First-principles data

Formula  Space group  Theory  Remark  Result  experimental value
Sr4O3F2  C2/m  r²SCAN  -  distance to the convex hull 81 meV per atom; cohesive energy (E_coh) 5.26 eV/atom; ρ 4.25 g/cm³  -
Sr7CaPt2O12  R32  r²SCAN  -  distance to the convex hull 2 meV per atom; cohesive energy (E_coh) 5.26 eV/atom; ρ 6.39 g/cm³; ΔE_f with SOC -2.531 eV/atom  -
BeF12Li6Zr  I41/amd, No. 141  r²SCAN  -  distance to the convex hull 10 meV per atom; cohesive energy (E_coh) 4.93 eV/atom; ρ 3.12 g/cm³  density = 3.06 g/cm³ (single crystal, X-ray density)
MgNaSbTe3  P21/m, No. 11  r2SCAN+rVV10  -  distance to the convex hull 55 meV per atom; cohesive energy (E_coh) 2.85 eV/atom; ρ 4.66 g/cm³; ΔE_f with SOC -0.633 eV/atom  -
C16H14N4O5  P-1, No. 2  r2SCAN+rVV10  -  distance to the convex hull 207 meV per atom; cohesive energy (E_coh) 5.15 eV/atom; ρ 1.56 g/cm³  -
C12H7Cl4NO2S  P-1, No. 2  r2SCAN+rVV10  -  distance to the convex hull 284 meV per atom; cohesive energy (E_coh) 4.90 eV/atom; ρ 1.74 g/cm³  -
KMgCoH6  P312  r²SCAN  -  distance to the convex hull 0.0 meV per atom; cohesive energy (E_coh) 2.65 eV/atom; ρ 2.05 g/cm³  -
C12H18F4O6  P21212  r2SCAN+rVV10  -  distance to the convex hull 231 meV per atom; cohesive energy (E_coh) 4.51 eV/atom; ρ 1.57 g/cm³  -
Nd6O12Pu  R-3, No. 148  r²SCAN  4f levels left out  distance to the convex hull 0.0 meV per atom; ρ 7.23 g/cm³; net moment of the non-4f electrons 2 μB per formula unit  -
AgBi3O6  P21/c, No. 14  r²SCAN  -  distance to the convex hull 38 meV per atom; cohesive energy (E_coh) 3.65 eV/atom; ρ 9.30 g/cm³; ΔE_f with SOC -0.841 eV/atom  -
Ho2K3O6Y  C2/m, No. 12  r²SCAN  4f levels left out  distance to the convex hull 0.0 meV per atom; ρ 5.52 g/cm³  -
AgNdS3Sr  C2/m, No. 12  r²SCAN  4f levels left out  distance to the convex hull 9 meV per atom; ρ 4.93 g/cm³  -